formula; symmetry; functional; result
Ag2Br4Pb; C2/m, monoclinic; PBEsol; conventional cell volume (14 atoms) 434.6 Å³
Pb3SnTe4; P4/mmm, tetragonal; PET-MAD-S 1.6 (machine-learned potential); "cell volume 276.0 Å³; number of formula units Z 1; volume per atom 34.50 Å³"